Simulation summary

- K<sub>2</sub>HgIn<sub>2</sub>I<sub>6</sub> (potassium mercury indium iodide) (P-1): r2SCAN+rVV10 cell volume 494.8 Å³, number of atoms in the cell 11, volume per atom 44.98 Å³
- In<sub>2</sub>PAs (Pmc2<sub>1</sub>): GFN1-xTB (tight binding) cell volume 217.9 Å³, number of formula units Z 2, volume per atom 27.24 Å³
- K2TaNbO6 (Pm): r²SCAN cell volume 128.5 Å³, number of formula units Z 1
- Ag2Rb5KBr4 (C2/m): PBEsol cell volume 981.4 Å³, number of formula units Z 2
- L12 Pt<sub>3</sub>Ga: LDA cell volume 57.96 Å³, number of formula units Z 1
- HfTeS<sub>2</sub> (P2<sub>1</sub>/m): PBE+D3(BJ) cell volume (Z = 2) 175.6 Å³, volume per atom 21.95 Å³
- MgCdHg<sub>2</sub>SeTe<sub>3</sub> (Cm): r²SCAN cell volume (16 atoms) 534.2 Å³
- Na5ClF4 (C2/m): r²SCAN cell volume (Z = 2) 287.4 Å³
- TaRuS<sub>4</sub> (tantalum ruthenium sulfide) (P2<sub>1</sub>/c): CHGNet 0.3.0 (machine-learned potential) cell volume (Z = 2) 208.8 Å³
- Ni<sub>6</sub>InSn intermetallic (P-6m2): MACE-MPA-0 (machine-learned potential) cell volume 103.7 Å³, number of formula units Z 1
- GaIn<sub>3</sub>Sb<sub>3</sub>As (Pm): MACE-MPA-0+D3(BJ) (machine-learned potential) cell volume (8 atoms) 253.8 Å³, volume per atom 31.73 Å³
- Ba<sub>2</sub>MgH<sub>2</sub>Se<sub>2</sub> (I4/mmm): HSE06 cell volume (14 atoms) 329.8 Å³